orthorhombic SrCaAuAl in Amm2, (010) facet, t_film = 8.7 Å by BLYP (remark: doubtful: it includes the strain energy of another functional's geometry) => surface energy γ 0.6 J/m2
tetragonal MgBi2O6 in P42/mnm, cobalt dopant on a bismuth site (Co_{Bi}), 1 out of 8 by DFT (PBEsol) => theoretical HOMO-LUMO gap 0.000 eV
hexagonal BaAlSn in P-6m2 by SCAN => density of states N(E) averaged over approximately EF ± 0.2 eV 0.469 states/eV per atom, ⟨vF⟩ 5.258 10⁵ m/s
triclinic Ag6SeSF2 in P1 by r2SCAN meta-GGA => maximum e33 over all directions 0.42 C/m², maximum k_t² 2.2 %, highest e31,f under substrate clamping 0.84 C/m²
tetragonal La2PdAu3In4 in P-4m2 by r2SCAN meta-GGA => N(EF) 0.57 per eV per atom
tetragonal Bi2NiO6 in P42/mnm, (001) facet, terminated by NiO2 over BiO2 by r2SCAN meta-GGA => work function φ 6.8 eV
orthorhombic potassium trichlorocuprate(I) in Pnma by r2SCAN+rVV10 => volume per atom 25 A^3/atom
ZrRh4Zn3 in P4/mmm by r2SCAN meta-GGA => free-carrier plasma frequency 4.43 eV, rms electron group velocity at EF 5.65 ×10⁵ m/s, bulk resistivity × electron mean free path 14.7 ×10⁻¹⁶ Ω m², plasma frequency along the direction where it is lowest 4.28 eV, largest principal value of ωp 4.50 eV, figure of merit ρλ along the optimal transport axis 14.2 ×10⁻¹⁶ Ω m²